1. CrNi3P4 in Pm: DFT (r2SCAN) (remark: metallic, and in good metals electrons carry most of the heat) bulk modulus divided by modulus of rigidity 1.59, longitudinal wave speed c<sub>L</sub> 6.50 km s⁻¹, sound velocity v<sub>T</sub> (shear mode) 3.81 km s⁻¹, average sound speed v<sub>avg</sub> 4.22 km s⁻¹, θ<sub>Debye</sub> 546 K, glass limit of κ<sub>lat</sub> 1.5 W/mK
2. Ga<sub>2</sub>Cs<sub>3</sub>S<sub>4</sub> in C2/c, monoclinic: r2SCAN+rVV10 V<sub>zz</sub> at the Ga nucleus -2.85 ×10²¹ V/m², gallium electric field gradient (EFG) asymmetry parameter 0.98, abs(C<sub>Q</sub>) for Ga 11.8 MHz, highest nuclear quadrupole resonance frequency of gallium 6.78 MHz
3. Nb3S in C2, Ta substituting for Nb (4-fold site), 1 in 24: r2SCAN+SOC DOS near E<sub>F</sub> (about ±0.4 eV) 0.577 states/eV per atom
4. LaAu2ZnGa2 in P-3m1: DFT (r2SCAN) La 5d projected DOS at the Fermi level (states/eV per La atom) 1.06, La 4f projected DOS at the Fermi level (states/eV per La atom) 0.090, Au 5d projected DOS at the Fermi level (states/eV per Au atom) 0.11, Zn 3d projected DOS at the Fermi level (states/eV per Zn atom) 0.009, Ga 4s projected DOS at the Fermi level (states/eV per Ga atom) 0.029, Ga 4p projected DOS at the Fermi level (states/eV per Ga atom) 0.46
5. sulvanite-type Cu3VTe4 in P-43m: r2SCAN+rVV10 energy released on O<sub>2</sub> uptake 6.62 eV per molecule, gravimetric O<sub>2</sub> uptake in the first step 3.2 %
6. CdCuAgSiSe<sub>4</sub> in I-4, tetragonal, +3.6% uniaxial strain along [110]: r2SCAN+D3(BJ) volume 23.7 Å³ per atom
7. Bi2TeO6 in Aea2, -0.75% biaxial strain in the (001) plane: hybrid DFT (HSE06) computed min. direct gap 2.831 eV
8. fergusonite NbGdO<sub>4</sub>, neutral vacant Nb site (Vac<sub>Nb</sub>), Nb-rich: DFT (r2SCAN) (remark: ends as O on Nb's site beside a vacancy of O) energy of formation 14.34 eV
9. Pb<sub>4</sub>O<sub>2</sub>SBr<sub>2</sub> in C2/m, monoclinic: DFT (r2SCAN) ε(0) 26.9
10. Pd<sub>2</sub>TiHfGe<sub>4</sub> in P4mm, tetragonal, on the lattice of HfTiNi2Ge4: DFT-PBEsol elastic constant C<sub>33</sub> 272.9 GPa, elastic constant C<sub>44</sub> 98.61 GPa, VRH Poisson's ratio 0.302, polycrystalline longitudinal elastic wave velocity v<sub>l</sub> 5.479 km s⁻¹, isotropic aggregate V<sub>S</sub> 2.919 km s⁻¹, Debye temperature from elastic wave velocities 395.1 K
11. GaAg<sub>2</sub>La<sub>3</sub> in P4/mmm, tetragonal: DFT (r2SCAN) width of the hyperbolic frequency range 0.00 eV, ⟨ε<sub>2</sub>^inter⟩ (800–2500 nm) 38
12. Sn<sub>2</sub>Pd<sub>4</sub>Ba in I4/mcm, tetragonal: DFT (r2SCAN) Ba 5d projected DOS at the Fermi level (states/eV per Ba atom) 0.42, Pd 4d projected DOS at the Fermi level (states/eV per Pd atom) 0.23, Sn 5s projected DOS at the Fermi level (states/eV per Sn atom) 0.062, Sn 5p projected DOS at the Fermi level (states/eV per Sn atom) 0.56
13. VTi<sub>3</sub>O<sub>8</sub> in C222, orthorhombic: r2SCAN+U elastic shear modulus 52 GPa
14. YTeO in Cmce, orthorhombic: SevenNet-l3i5 (machine-learned potential) G<sub>H</sub> 27.17 GPa, E<sub>VRH</sub> 73.58 GPa, VRH Poisson's ratio 0.354, polycrystalline longitudinal elastic wave velocity v<sub>l</sub> 4.450 km s⁻¹, isotropic aggregate V<sub>S</sub> 2.116 km s⁻¹, Debye temperature from elastic wave velocities 256.0 K
15. amorphous ZrO2, electrons trapped by the film itself, mean over sites: hybrid DFT (HSE06) (remark: this method missed its lab check; a learned potential made the glass; only 3 of 6 sites gave a value; often inside a band) vertical charge transition level above the VBM, charge -1 to -2 5.50 eV, energy separation from the vertical -1 → -2 level up to the conduction band edge -0.21 eV
16. barium selenide (100) [Fm-3m] deposited on La<sub>3</sub>TaO<sub>7</sub>(100) [Cmcm]: r2SCAN+rVV10 ideal work of separation 0.76 J m⁻², closest atomic contact across the interface 2.50 Å, interface dipole potential step ΔV 2.11 eV
17. Fe<sub>4</sub>SrBaO<sub>8</sub> in Cmc2<sub>1</sub>, orthorhombic: r2SCAN+U electron effective mass along the c axis 16 m_0
18. LiPt2Al in Fm-3m, (110) surface: DFT (r2SCAN) work function Φ 4.48 eV
19. Hf<sub>7</sub>Ca<sub>2</sub>O<sub>16</sub> in R-3, rhombohedral: hybrid DFT (HSE06) computed band gap E<sub>g</sub> 5.98 eV
20. CaHfO3 in R-3c, holes: HSE06+SOC (S²σ/τ)_max at room temperature 14 ×10¹⁰ W/(m K² s), (S²σ/τ)_max at T = 600 K 35 ×10¹⁰ W/(m K² s), (S²σ/τ)_max at T = 900 K 50 ×10¹⁰ W/(m K² s)
21. Ga<sub>2</sub>TeSe<sub>2</sub> in I4<sub>1</sub>md, tetragonal: r2SCAN+rVV10 and r2SCAN most intense Raman peak 164 cm⁻¹, percentage of the total Raman spectral area in the strongest line 63, Raman scattering efficiency S of the strongest mode 3700 ×10⁻⁹ per cm per sr, summed Raman efficiency ΣS_i (all peaks) 5900 ×10⁻⁹ per cm per sr, Tr(ε<sub>∞</sub>)/3 6.44
22. P63/mmc Re(0001) on Fm-3m LaS(100): r2SCAN+rVV10 ideal work of separation 2.15 J m⁻², closest atomic contact across the interface 2.56 Å, ΔΦ (Re relative to LaS) 2.87 eV
23. Zn3Bi on amorphous ZrO2: DFT (r2SCAN) (remark: a learned potential made the glass; this method failed a lab check: effective work function on HfO₂) EWF 3.912 eV
24. IrCoTaMg in F-43m, cubic: DFT (r2SCAN) (remark: metallic, and in good metals electrons carry most of the heat) bulk modulus divided by modulus of rigidity 2.00, longitudinal wave speed c<sub>L</sub> 5.06 km s⁻¹, sound velocity v<sub>T</sub> (shear mode) 2.77 km s⁻¹, average sound speed v<sub>avg</sub> 3.09 km s⁻¹, θ<sub>Debye</sub> 375 K, glass limit of κ<sub>lat</sub> 0.98 W/mK